First-principles data

compound	symmetry	case	functional	remark	upper limit of the stable charge-state range [e]
cubic magnesia (MgO)	Fm-3m, #225	F_O–N_O center	HSE06 hybrid DFT	F_O–N_O(+4) may not be converged; shallow levels aren't counted	4
alpha-quartz SiO2	P3221	C on Si's site next to Zr on Si's site	HSE06 hybrid DFT	shallow levels aren't counted	1